TiSe3 in P2_1/m, monoclinic, element: Mg by r2SCAN+rVV10 -> average binding energy of interstitial Mg 2.52 eV, average Mg intercalation voltage 1.26 V, relative volume change on filling with magnesium 27.5 %, ΔE vs. competing phases (Mg-filled host) 94 meV per atom